Simulation summary

Calculations on CaRhGeSi2 [I4mm] with PET-OMAD-S (machine-learned potential) yield a unit cell volume (Z = 2) of 174.7 Å³.

With PET-OMAD-S (machine-learned potential), we obtain for Si8C2Sn5Ge [Amm2] a cell volume of 670.0 Å³, a number of atoms in the cell of 32 and a volume per atom of 20.94 Å³.

With DFT (r2SCAN), we obtain for hexagonal BaGaSi [P6/mmm] a unit cell volume of 162.8 Å³, a number of formula units Z of 2 and a volume per atom of 27.14 Å³.

Calculations on rhombohedral ordered SnSe0.2Te0.8 [R-3m] with DFT-PBEsol yield a unit-cell volume (hexagonal axes) of 902.2 Å³ and a number of atoms in the cell of 30.

With hybrid DFT (HSE06), we obtain for orthorhombic K4ZnW3O12 [P212121] a unit cell volume (80 atoms) of 1672 Å³.

With DFT (r2SCAN), we obtain for tetragonal SrMg4Sn4 [P4/mmm] a volume of the unit cell (Z = 1) of 235.2 Å³ and a volume per atom of 26.13 Å³.

Calculations on monoclinic BiSBr [P21/m] with r2SCAN+D3(BJ) yield a unit cell volume (6 atoms) of 186.5 Å³.

Calculations on InAlAsSb [P3m1] with DFT (LDA) yield a cell volume V (4 atoms) of 110.7 Å³ and a volume per atom of 27.66 Å³.

Calculations on Ba3Sc2HfO9 [P-3m1] with DFT (r2SCAN) yield a cell volume V of 219.3 Å³ and a number of formula units Z of 1.

With HSE06+D3(BJ), we obtain for RaGa2H6 [R3m] a cell volume (hexagonal axes, Z = 3) of 430.0 Å³.

Calculations on monoclinic ordered Cs1.5K0.5AgSb [Pm] with hybrid DFT (HSE06) yield a volume of the conventional unit cell (8 atoms) of 330.1 Å³ and a volume per atom of 41.26 Å³.

Calculations on Rb2K2Na4SeS3 [I4mm] with DFT-PBEsol yield a volume of the unit cell of 651.0 Å³ and a number of formula units Z of 2.

Calculations on TiSi2C3 [Cmc21] with DFT (r2SCAN) yield a conventional cell volume (Z = 4) of 267.5 Å³.

With r2SCAN+rVV10, we obtain for monoclinic Mn2Zn3Sb4 [Pm] a conventional cell volume of 1625 Å³, a number of formula units Z of 8 and a volume per atom of 22.57 Å³.

With HSE06+D3, we obtain for orthorhombic BaSe2 [Cmce] a unit cell volume (12 atoms) of 391.7 Å³.

With DFT-PBEsol, we obtain for orthorhombic ordered Si0.5Ge0.5 [Iba2] a volume of the conventional unit cell of 310.3 Å³ and a number of atoms in the cell of 16.

Calculations on Ba2MgAl3 [R-3m] with DFT (r2SCAN) yield a unit cell volume (hexagonal axes, 18 atoms) of 493.0 Å³ and a volume per atom of 27.39 Å³.

With MS2, we obtain for C15 YIr2 [Fd-3m] a cell volume V (24 atoms) of 422.0 Å³ and a volume per atom of 17.58 Å³.

Calculations on tetragonal BaLa2PtO5 [P4/mbm] with DFT (r2SCAN) yield a conventional cell volume of 283.7 Å³ and a number of atoms in the cell of 18.

Calculations on Li2CoTi3O8 [R-3m] with PBE+U yield a unit-cell volume (hexagonal axes) of 454.0 Å³, a number of formula units Z of 3 and a volume per atom of 10.81 Å³.

Calculations on rock-salt ZrN [Fm-3m] with r2SCAN-L yield a conventional cell volume of 96.56 Å³ and a number of formula units Z of 4.

With DFT-PBEsol, we obtain for monoclinic Os4Hg3Si3 [C2/m] a cell volume V of 340.9 Å³ and a number of formula units Z of 2.

With DFT-PBEsol, we obtain for hexagonal HfMoSi [P-62m] a unit-cell volume (9 atoms) of 145.2 Å³.

Calculations on cubic Ni2HfGa [Fm-3m] with rev-vdW-DF2 yield a volume of the unit cell (16 atoms) of 221.0 Å³.

With DFT (r2SCAN), we obtain for monoclinic GdMg8Ag [C2/m] a cell volume (40 atoms) of 914.8 Å³ and a volume per atom of 22.87 Å³.

With DFT (LDA), we obtain for tetragonal CoNiIn2 [P4/mmm] a cell volume of 57.17 Å³ and a number of atoms in the cell of 4.

With r2SCAN+D4, we obtain for MgIn3Ga2O8 [Imm2] a cell volume (28 atoms) of 341.5 Å³.

Calculations on monoclinic Cu4CdAl [C2/m] with hybrid DFT (HSE06) yield a unit-cell volume (12 atoms) of 165.3 Å³.

Calculations on orthorhombic Ca3Ni2Al9 [Immm] with r2SCAN+rVV10 yield a cell volume (Z = 2) of 517.4 Å³.

With MACE-MPA-0 (a learned potential that was trained on PBE), at its own relaxed structure and not DFT's, we obtain for beta-Ti3Au [Pm-3n] a cell volume V of 131.8 Å³ and a number of atoms in the cell of 8.

With HSE06+D3(BJ), we obtain for monoclinic C28H20N2O4 [C2/c] a unit cell volume of 2031 Å³ and a number of formula units Z of 4.

With DFT (r2SCAN), we obtain for orthorhombic Sc4S3 [Cmmm] a volume of the unit cell (14 atoms) of 268.1 Å³ and a volume per atom of 19.15 Å³.